DFT results

With DFT (r2SCAN), we obtain for Sn4AgNi3La2 (P-4m2) a Ni–Sn nearest-neighbor distance of 2.52 angstrom, an Ag–Sn nearest-neighbor distance of 2.68 angstrom and a La–Sn nearest-neighbor distance of 3.39 angstrom.

With DFT (r2SCAN), we obtain for AgYO (P4/nmm) an atomic volume of 18.4 Å³/atom.

Calculations on CoBaN3 (C2/m) with DFT (r2SCAN) yield a Ba phonon band center of 91 1/cm, a Co phonon band center of 266 1/cm and a N phonon band center of 544 1/cm.

Calculations on MoRb3Br6 (P21/c) with r²SCAN+U+rVV10 yield a main component Vzz of the EFG tensor at Mo of 1.00 ×10²¹ V/m², a (Vxx − Vyy)/Vzz at the Mo site of 0.37, a Mo quadrupolar coupling constant CQ (absolute value) of 0.531 MHz and a highest Mo NQR frequency of 0.155 MHz.

Calculations on a (001) slab of Pd2Nb (Immm) (Pd-terminated, with Nb beneath) with DFT (r2SCAN) yield an isotropic part of the surface stress tensor (positive for tension) of 2.3 N/m.

With r²SCAN + spin-orbit coupling, we obtain for ZnSr2PN (P21/m) a largest principal value of the undoped σ/τ tensor at 600 K of 0.00024 ×10¹⁸ per Ω m s, a largest principal value of the undoped σ/τ tensor at 900 K of 0.020 ×10¹⁸ per Ω m s, a second-largest eigenvalue of the σ/τ tensor at zero doping and 600 K of 6e-05 ×10¹⁸ per Ω m s, a second-largest eigenvalue of the σ/τ tensor at zero doping and 900 K of 0.0046 ×10¹⁸ per Ω m s, an undoped electrical conductivity over relaxation time along the third principal axis at 600 K of 3.1e-05 ×10¹⁸ per Ω m s and an undoped electrical conductivity over relaxation time along the third principal axis at 900 K of 0.0024 ×10¹⁸ per Ω m s.

Calculations on Sn2Co2Hf (Pmmn) with DFT (r2SCAN) yield a ⟨q_Bader⟩(Hf) of 1.48 e, a ⟨q_Bader⟩(Co) of -0.76 e and a ⟨q_Bader⟩(Sn) of 0.02 e.

With DFT (r2SCAN), we obtain for Y2BC2 (I4/mmm) an interband ε2 averaged over 800–2500 nm of 8.4.